First-principles data

According to PBEsol+DMFT, Sc$_3$Ti$_3$FeBiSb (P-6) has a Sommerfeld constant of 47.286 mJ/(mol K²).
According to PBEsol+DMFT, NiAg8In5 (Amm2) has a Sommerfeld constant of 13.71 mJ/(mol K²).
At the PBEsol+DMFT level, Hf$_2$FeIn (P4/mmm) shows a Sommerfeld constant of 11.104 mJ/(mol K²).
According to PBEsol+DMFT, Co$_6$PtPd (P4/mmm) has a Sommerfeld constant of 138.96 mJ/(mol K²).
According to PBEsol+DMFT, Rh$_2$Ni$_2$Mg$_3$In (Fmmm) (-3% equibiaxial strain in (100)) has a Sommerfeld constant of 6.880 mJ/(mol K²).
At the PBEsol+DMFT level, the (001) RhNi$_3$ surface (Pmmn) (t$_{film}$ = 8.8 Å) shows a Sommerfeld constant of 58.16 mJ/(mol K²).
According to PBEsol+DMFT, SiPd$_2$ (I4/mmm) has a Sommerfeld constant of 2.070 mJ/(mol K²). As measured, SiPd2 (P-62m) has a Sommerfeld coefficient of 1.659 mJ/(mol K²) (low-temperature specific heat).
According to PBEsol+DMFT, Ti4Co2CuIn4 (P2/m) has a Sommerfeld constant of 22.10 mJ/(mol K²).
At the PBEsol+DMFT level, MoCrIr$_6$ (P4/mmm) (-4.5% strain along [100], no Poisson relaxation) shows a Sommerfeld constant of 33.832 mJ/(mol K²).
According to PBEsol+DMFT, TiW2Al5 (P4/mmm) (+0.5% uniaxial strain along [110]) has a Sommerfeld constant of 11.240 mJ/(mol K²).
At the PBEsol+DMFT level, A15 triniobium germanide (Nb3Ge) shows a Sommerfeld constant of 18.012 mJ/(mol K²). Experimentally, it has a Sommerfeld coefficient of 30 mJ/(mol K²) (crystalline, heat capacity).
According to PBEsol+DMFT, HfNbSnS6 (P-31c) has a Sommerfeld constant of 4.995 mJ/(mol K²).
At the PBEsol+DMFT level, ZrWNbC$_3$ (P3m1) shows a Sommerfeld constant of 5.202 mJ/(mol K²).
According to PBEsol+DMFT, the (101) surface of YCoSb2 (P4/nmm) (7.8 Å film) has a Sommerfeld constant of 14.464 mJ/(mol K²).
According to PBEsol+DMFT, Co$_4$Ni$_4$N (I4/mmm) (+3.6% strain along [001], no Poisson relaxation) has a Sommerfeld constant of 150.93 mJ/(mol K²).
According to PBEsol+DMFT, HfV$_2$S$_3$Se$_3$ (P3m1) has a Sommerfeld constant of 51.228 mJ/(mol K²).
According to PBEsol+DMFT, TiTaNb2Ge2 (P4mm) has a Sommerfeld constant of 8.880 mJ/(mol K²).
At the PBEsol+DMFT level, NbVMo2 (Fm-3m) shows a Sommerfeld constant of 6.440 mJ/(mol K²).
According to PBEsol+DMFT, FeCo$_2$Ru$_5$ (Cmmm) (remark: not the ground state) has a Sommerfeld constant of 32.904 mJ/(mol K²).
According to PBEsol+DMFT, HfTa4Fe (C2/m) has a Sommerfeld constant of 17.268 mJ/(mol K²).
At the PBEsol+DMFT level, CaCo$_2$Si$_2$ (I4/mmm) (+2.4% equibiaxial strain in (001)) shows a Sommerfeld constant of 7.770 mJ/(mol K²).
At the PBEsol+DMFT level, CoNi$_2$In (I-4m2) shows a Sommerfeld constant of 76.36 mJ/(mol K²).
According to PBEsol+DMFT, the (110) La$_2$Fe$_2$P$_2$N surface (C2/m) (t$_{film}$ = 3.5 Å) has a Sommerfeld constant of 32.277 mJ/(mol K²).
At the PBEsol+DMFT level, NbAlCo (P6$_3$/mmc) shows a Sommerfeld constant of 3.861 mJ/(mol K²).